formula  symmetry  case  theory  remark  result
C8H10Ag2N6O4S  C2/c  -  r2SCAN+rVV10  -  Ag 4d electron count per atom (filled states) 9.9; occupied Ag 4d band centre relative to the VBM -1.86 eV; C 2p electron count per atom (filled states) 2.4; occupied C 2p band centre relative to the VBM -5.85 eV; O 2p electron count per atom (filled states) 4.9; occupied O 2p band centre relative to the VBM -3.37 eV
Y5AgGa4 intermetallic  P4/mmm  -  DFT (r2SCAN)  -  density of states at the Fermi level 0.52 per eV per atom
Hg2PoS  R3m  -  r2SCAN+rVV10  -  ΔEf -0.04 eV atom⁻¹
NiGaAl4 intermetallic  I41/amd  -  DFT (r2SCAN)  -  Al 3p electron count per atom (filled states) 2.0; centroid of the occupied Al 3p PDOS (EF = 0) -3.88 eV
face-centered cubic Pt(111) on tetragonal AgYTe2(001), fit 2  -  -  r2SCAN+rVV10  this method failed a lab check: work of separation  work of separation per unit area 1.86 J/m^2
Th3P4-type La3Te4  -  uniaxial strain ∥ [110]: -2%  DFT (r2SCAN)  -  mean density of states in a window of roughly ±0.4 eV centred on EF 0.770 states/eV per atom; strain energy 2.720 meV/atom; σ_uniaxial (tensile > 0) -1.376 GPa
tetragonal TlSe  -  -  HSE06 with spin–orbit coupling  -  σ/τ at zero doping and T = 300 K 0.00038 ×10¹⁸ per Ω m s; σ/τ at zero doping and T = 600 K 0.070 ×10¹⁸ per Ω m s; σ/τ at zero doping and T = 900 K 0.51 ×10¹⁸ per Ω m s
Tl2ZnPu3O12 (thallium zinc plutonium oxide)  C2/m  -  hybrid DFT (HSE06)  -  calculated E_gap 2.54 eV
Yb2CdO2(SO4)  P-1  -  DFT (r2SCAN)  -  NN S–O separation 1.45 Å; NN Yb–O separation 2.17 Å; NN Cd–O separation 2.36 Å
Rb2CeSb2O6  C2/m  -  hybrid DFT (HSE06)  -  calculated minimum direct band gap 3.29 eV; calculated SOC-corrected band gap 3.16 eV; calculated lowest direct bandgap including spin-orbit interaction 3.16 eV
AgGaSeS  I212121  -  DFT (r2SCAN)  -  mean coefficient of linear thermal expansion at 200 K 5.4 ×10⁻⁶ K⁻¹; mean coefficient of linear thermal expansion at 300 K 6.3 ×10⁻⁶ K⁻¹; mean coefficient of linear thermal expansion at 400 K 6.7 ×10⁻⁶ K⁻¹; mean coefficient of linear thermal expansion at 500 K 6.9 ×10⁻⁶ K⁻¹; mean coefficient of linear thermal expansion at 700 K 7.0 ×10⁻⁶ K⁻¹
Cs4Mg3Br2Cl8  Cmce  temperature: 300  Boltzmann equation in r2SCAN  -  mean phonon Γ/ω at 300 K (r2SCAN BTE) 8.34 %
C6H9BrINO  P21/c  -  r2SCAN+rVV10  -  energy above the ground-state hull 157 meV/atom; cohesive energy 4.35 eV atom⁻¹; theoretical density 2.33 g/cm³; ΔHf (incl. SOC) -0.256 eV atom⁻¹
YSn3 intermetallic  I4/mmm  119Sn Mössbauer parameters  DFT (r2SCAN)  -  average isomer shift relative to CaSnO3 or SnO2 2.47 mm/s
Na2ErScTe4 (sodium erbium scandium telluride)  P2/m  -  hybrid DFT (HSE06)  4f levels left out  calculated minimum direct band gap 1.57 eV; calculated SOC-corrected band gap 1.27 eV; calculated lowest direct bandgap including spin-orbit interaction 1.27 eV
Y4CoNi3Sn2 intermetallic  Cm  -0.5% equibiaxial strain in (010)  DFT-PBEsol  -  mean density of states in a window of roughly ±0.2 eV centred on EF 0.666 states/eV per atom; strain energy 0.438 meV/atom; average in-plane stress (tensile positive) -0.697 GPa
La3Au2Ag3 intermetallic  P31m  Li incorporated on the Au sublattice, 1 out of 6  hybrid DFT (HSE06)  doubtful: it includes the strain energy of another functional's geometry  substitution energy 1.78 eV
SrIrNi intermetallic  Imma  -  hybrid DFT (HSE06)  -  mean density of states in a window of roughly ±0.2 eV centred on EF 0.452 states/eV per atom
4H-SiC  P63mc  C on Si's site next to O on C's site  DFT (r2SCAN)  -  lowest energy found relative to the nearest-neighbour configuration for defects 3.61 Å apart in charge state +2 1.49 eV
tetragonal Ba3SiO5(110) covered by TiO2(101) (I41/amd)  -  -  r2SCAN+rVV10 with HSE06 band edges  -  hole barrier from the film into the substrate -0.900 eV; electron barrier from the substrate into the film -2.25 eV
YAuCu  I4mm  -  r2SCAN+SOC  -  calculated E_gap 0.00 eV
K2PbAs2O7  R32  -  DFT (r2SCAN)  -  energy above the ground-state hull 85 meV/atom; cohesive energy 4.09 eV atom⁻¹; theoretical density 4.22 g/cm³; ΔHf (incl. SOC) -1.546 eV atom⁻¹
antifluorite Ir2P(100) on face-centered cubic Th(100)  -  -  r2SCAN+rVV10  -  work of separation per unit area 4.94 J/m^2; shortest nearest-neighbor distance across the interface 2.63 Å; V_CPD 1.50 eV
Ta3CSe3  R-3  -  r2SCAN+rVV10  -  electric field gradient Vzz at Ta 20.7 ×10²¹ V/m²; quadrupole asymmetry parameter for tantalum 0.72; unsigned quadrupole coupling constant (QCC) of Ta 1590 MHz; highest nuclear quadrupole resonance frequency of tantalum 322 MHz; electric field gradient Vzz at C -0.24 ×10²¹ V/m²; quadrupole asymmetry parameter for carbon 0.00
IrPt3B2 (iridium platinum boride)  C2/m  -  DFT (r2SCAN)  -  Drude plasma frequency 5.29 eV; vF,rms 6.58 ×10⁵ m/s; ρ0λ product 12.6 ×10⁻¹⁶ Ω m²; lowest Drude plasma frequency 4.77 eV; maximum plasma frequency 5.84 eV; best-axis ρλ 10.7 ×10⁻¹⁶ Ω m²
Mn2Co intermetallic  Imma  -  DFT (r2SCAN)  -  d ln M/d ln V 0.68; incompressibility K 123 GPa
SrZr0.25Sn0.75O3  Pnma  random alloy  DFT (r2SCAN)  -  ΔEf -2.77 eV atom⁻¹
BaCa2MgSi2O8  P-3  conduction-band electrons  HSE06 with spin–orbit coupling  -  maximum power factor divided by relaxation time at 300 K 2.6 ×10¹⁰ W/(m K² s); maximum power factor divided by relaxation time at 600 K 7.7 ×10¹⁰ W/(m K² s); maximum power factor divided by relaxation time at 900 K 14 ×10¹⁰ W/(m K² s)
SnGe2O6  C2/c  positive charge carriers (holes)  HSE06 with spin–orbit coupling  -  Seebeck coefficient at 300 K and a carrier concentration of 1e+18 cm⁻³ 687 uV/K; Seebeck coefficient at 300 K and a carrier concentration of 1e+19 cm⁻³ 489 uV/K; Seebeck coefficient at 300 K and a carrier concentration of 1e+20 cm⁻³ 296 uV/K; Seebeck coefficient at 300 K and a carrier concentration of 1e+21 cm⁻³ 129 uV/K
Sc2RuZn2  I4/mmm  -  rev-vdW-DF2  -  ΔEf -0.46 eV atom⁻¹
BaMgIn intermetallic  Pnma  -  DFT (r2SCAN)  -  NN Mg–In separation 3.06 Å; NN Ba–Mg separation 3.61 Å
As2Se3  P-1  -  r2SCAN with spin–orbit coupling  -  number density of carriers of each sign without doping at 900 K 2.7e+16 cm^-3